formula	symmetry	theory	remark	result
PuMn3Na2S6	C2/m, monoclinic	DFT (r2SCAN)	-	cell volume (Z = 2) 465.8 Å³; volume per atom 19.41 Å³
ScLaSb2O6	R3m, rhombohedral	SevenNet-0 (machine-learned potential)	-	cell volume (hexagonal axes) 556.1 Å³; number of formula units Z 3; volume per atom 18.54 Å³
B20 manganese monosilicide	P213, cubic	MACE-MPA-0 (machine-learned potential)	-	cell volume 94.10 Å³; number of atoms in the cell 8
Mo3WTe2Se4S2	P3m1, trigonal	r²SCAN+rVV10	-	cell volume (12 atoms) 253.1 Å³
NiLaSi2	R3m, rhombohedral	DFT (r2SCAN)	-	cell volume (hexagonal axes, Z = 3) 224.1 Å³
Sn2Rh	I4/mcm, tetragonal	PET-OMat-S (machine-learned potential)	-	cell volume 242.8 Å³; number of formula units Z 4
RuMnCo2Sc2Ge4	C222, orthorhombic	DFT (PBEsol)	not the ground state	cell volume 303.2 Å³; number of atoms in the cell 20; volume per atom 15.16 Å³
Cd2PbK2Te4	C2/m, monoclinic	SevenNet-l3i5 (machine-learned potential)	-	cell volume 670.3 Å³; number of formula units Z 2
ZrVMoSi6	P2	DFT (PBE)	-	cell volume (Z = 1) 129.0 Å³
AlInCu2S3Te	P1, triclinic	DFT (r2SCAN)	-	cell volume 174.0 Å³; number of atoms in the cell 8
lead bromochloride	P3m1, trigonal	rev-vdW-DF2	-	cell volume 99.54 Å³; number of formula units Z 1; volume per atom 33.18 Å³
BaZrN2	P4/nmm	hybrid DFT (HSE06)	-	cell volume (Z = 2) 144.8 Å³